First-principles data

Sr6TeSe3S2 (space group C2/m), electrons
functional: r2SCAN with spin–orbit coupling
highest power factor normalised by the relaxation time at 300 K: 10 ×10¹⁰ W/(m K² s)
highest power factor normalised by the relaxation time at 600 K: 29 ×10¹⁰ W/(m K² s)
highest power factor normalised by the relaxation time at 900 K: 49 ×10¹⁰ W/(m K² s)

Cr2CoAg2S6 (space group C2/m, No. 12)
functional: r2SCAN meta-GGA
volume scaling exponent of the magnetic moment: 0.42
bulk modulus: 55.1 GPa

Mn4Ti5 (space group P-3m1, No. 164)
functional: r2SCAN meta-GGA
unscreened Drude plasma energy: 3.07 eV
smallest principal value of unscreened ħω_p: 2.64 eV
energy of the lowest plasmon mode: 9.14 eV
solar absorptance α_s (opaque): 45 %
T_lum (film thickness 10 nm): 27 %
width of the hyperbolic region: 0.00 eV

BaMo2(PO4)3 (space group Cc)
functional: r2SCAN+U
maximum on-site magnetic moment: 1.73 μB
μ_0M: 0.00 T
energetic preference for ferromagnetism over the lowest-lying alternative ordering: -2.6 meV per magnetic atom